Computed values

As3CrFe3 (Cc); r2SCAN+rVV10; density 6.89 g/cm³; energy above competing phases 250 meV/atom; cohesive energy 3.90 eV/atom; states at Fermi level 0.41 per eV per atom